Cr14MoV (Cmmm, no. 65) by DFT (r2SCAN) → plasma frequency 3.46 eV, v$_{F}$,rms 5.62 ×10⁵ m/s, interconnect figure of merit ρλ 24.1 ×10⁻¹⁶ Ω m², minimum plasma frequency 3.22 eV, maximum plasma energy ħω_p 3.69 eV, product of bulk resistivity and mean free path (ρ$_{0λ}$) along the optimal axis 20.5 ×10⁻¹⁶ Ω m²
Li$_{2}$CrCl$_{4}$ (C2/c) by r2SCAN+U → rms vibrational amplitude of Li in the a direction at 298 K 0.160 angstrom, rms displacement of Li along the b axis at 298 K 0.161 angstrom, √⟨u_c²⟩ of Li at 298 K 0.172 angstrom, rms vibrational amplitude of Cr in the a direction at 298 K 0.116 angstrom, rms displacement of Cr along the b axis at 298 K 0.116 angstrom, √⟨u_c²⟩ of Cr at 298 K 0.136 angstrom
interface of CdTe$_{0.375}$S$_{0.625}$ with CdSe on a (001) ZnTe substrate by HSE06 + spin-orbit coupling → E$_{c}$(second layer) - E$_{c}$(first layer) -0.209 eV, E$_{v}$(first layer) - E$_{v}$(second layer) 0.306 eV, computed energy gap of the first layer 1.28 eV, computed energy gap of the second layer 1.38 eV
NiU$_{2}$O$_{6}$ (P321) by r2SCAN+U → single-crystal elastic constant C11 206 GPa, single-crystal elastic constant C12 108 GPa, single-crystal elastic constant C13 128 GPa, single-crystal elastic constant C33 220 GPa, single-crystal elastic constant C44 88.0 GPa, single-crystal elastic constant C14 -3.0 GPa
CeRuSn (C2/m) by DFT-PBEsol → mean atomic volume 22.1 A^3/atom
CaP2N4 (Cc) by DFT (r2SCAN) → ε$_{s}$ 11.2
Zr$_{2}$ON$_{2}$ (P1), N-on-O antisite, at (0.29, 0.3, 0.82) on Wyckoff site 1a, growth optimized to form this defect by r2SCAN with HSE06 band edges (remark: further charges may be stable) → defect formation energy at the valence band maximum (q = 0) 2.18 eV, defect formation energy at the valence band maximum (q = -1) 2.22 eV
Zn$_{0.25}$Ni$_{0.75}$Pt (P4/mmm), random alloy by DFT (r2SCAN) → mean atomic volume 13.4 A^3/atom
C8H8INO (P21/c) by r2SCAN+rVV10 → per-atom electron population of the occupied C(2p) states 2.7, centroid of the occupied C 2p PDOS (E$_{VBM}$ = 0) -5.02 eV, per-atom electron population of the occupied H(1s) states 0.6, centroid of the occupied H 1s PDOS (E$_{VBM}$ = 0) -5.90 eV, per-atom electron population of the occupied O(2p) states 4.7, centroid of the occupied O 2p PDOS (E$_{VBM}$ = 0) -3.42 eV
MgLu$_{2}$O$_{4}$ (Fd$\bar{3}$m) by DFT-PBEsol (remark: doubtful) → isotropic average of the lattice thermal conductivity tensor at room temperature 13.19 W m-1 K-1, mean κ$_{lat}$ of the monoisotopic crystal at room temperature 13.22 W m-1 K-1
Sc$_{2}$Zr$_{3}$S$_{5}$ (P$\bar{6}$m2) by r2SCAN+rVV10 → bulk modulus B 133 GPa
ScRuGe (Pnma) by DFT (r2SCAN) → mean Bader charge on scandium atoms 1.58 e, mean Bader charge on ruthenium atoms -1.07 e, mean Bader charge on germanium atoms -0.51 e
Y3Pt4In4 (Immm) by DFT (r2SCAN) → DOS at E$_{F}$ 0.52 per eV per atom
CaPbCu$_{2}$SnTe$_{4}$ (F222), (001) facet by r2SCAN+rVV10 → E$_{surf}$ 0.43 J/m^2
Gd$_{8}$RhTa$_{7}$O$_{30}$(O$_{2}$) (C2) by hybrid DFT (HSE06) → computed E$_{g}$^SOC 3.57 eV
CuAgCdSnSe$_{4}$ (I$\bar{4}$) by revPBE0+SOC → computed band-gap energy 1.16 eV
Mg4Pt2InGe (P-6m2) by DFT (r2SCAN) → absolute value of eQV_zz/h at the germanium nucleus 50.6 MHz, maximum germanium nuclear quadrupole resonance (NQR) frequency 8.44 MHz
Sc$_{3}$Ir$_{4}$Zn (R$\bar{3}$m), 193Ir Mössbauer spectrum by DFT (r2SCAN) → average isomer shift relative to Ir metal 0.50 mm/s
FeTiTe$_{3}$ (P2$_{1}$/m) by DFT (r2SCAN) → site-averaged Fe spin moment (incl. induced contributions) 3.44 μ_B, site-averaged Ti spin moment (incl. induced contributions) 0.25 μ_B
KBa$_{2}$O$_{6}$Br (Fm$\bar{3}$m) by PBE0 → computed band-gap energy 4.09 eV
GdYV$_{2}$O$_{8}$ (I$\bar{4}$m2), temp. 600 K by DFT (r2SCAN) → a-axis lattice thermal conductivity 3.7 W m-1 K-1, κ$_{ph}$ ∥ b 3.7 W m-1 K-1, κ$_{lat}$ (c axis) 4.5 W m-1 K-1
CrNi$_{7}$ (Fm$\bar{3}$m) by DFT (r2SCAN) → net spin moment 0.89 μB per atom
ZrSe$_{2}$Br$_{2}$ (C2/m) by MACE-MPA-0+D3(BJ) (machine-learned potential) → mean atomic volume 27.4 A^3/atom
AlCrAsO$_{6}$ (P$\bar{3}$1c) by r2SCAN+U → per-atom electron population of the occupied As(4p) states 1.1, DOS-weighted average of E − E$_{F}$ over occupied As 4p states -6.21 eV, per-atom electron population of the occupied O(2p) states 5.0, DOS-weighted average of E − E$_{F}$ over occupied O 2p states -3.52 eV
ordered K$_{0.5}$Rb$_{1.5}$PtH$_{2}$ (P$\bar{4}$m2), -2.4% strain along [100], no Poisson relaxation by DFT (r2SCAN) → computed E$_{g}$^dir 2.193 eV
Pb$_{2}$LuAl$_{3}$O$_{8}$ (Pn$\bar{3}$m) by r2SCAN shifted to the HSE06 gap → refractive index extrapolated to infinite wavelength 1.92, high-frequency dielectric constant 3.67, refractive index at a wavelength of 589 nm 1.96, Abbe value 28, direct optical absorption onset E$_{onset}$ at 1 μm⁻¹ 4.41 eV, computed absorption onset relative to the band gap 0.35 eV
Ac$_{3}$FeO$_{6}$ (Cmc2$_{1}$) by r2SCAN+U → average volume of iron atoms by Bader partitioning 10.6 Å3, average volume of actinium atoms by Bader partitioning 22.2 Å3, average volume of oxygen atoms by Bader partitioning 16.3 Å3
Ru(HF$_{2}$)F$_{4}$ (P$\bar{1}$) by r2SCAN+rVV10 → hole effective mass m$_{h}$* at 18° from the (001) normal 18 m_e, hole eff. mass (11° from [110]) 24 m_e
VSbO$_{2}$Br (P2$_{1}$/m) by hybrid DFT (HSE06) → maximum magnitude of the atomic-sphere moment μ(V) 2.26 μ_B
MoCu4Al3 (P4/mmm) by DFT-PBEsol → E$_{form}$ -0.08 eV atom⁻¹
Rb$_{2}$Ca$_{2}$(SO$_{4}$)$_{3}$ langbeinite by DFT (r2SCAN) → main component V$_{zz}$ of the EFG tensor at S 0.35 ×10²¹ V/m², electric field gradient asymmetry η at the sulfur nucleus 0.83, absolute value of eQV_zz/h at the sulfur nucleus 0.586 MHz, maximum sulfur nuclear quadrupole resonance (NQR) frequency 0.325 MHz
Rb$_{2}$NaZrOF$_{5}$ (I4mm) by r2SCAN shifted to the HSE06 gap → direct optical absorption onset E$_{onset}$ at 1 μm⁻¹ 6.99 eV, computed absorption onset relative to the band gap 0.06 eV, direct optical absorption onset E$_{onset}$ at 10 μm⁻¹ 7.82 eV, absorption coefficient at 589 nm from direct transitions 0.00 per μm, limiting efficiency of a 0.5-micrometre-thick solar cell based on the direct absorption spectrum 0.0 %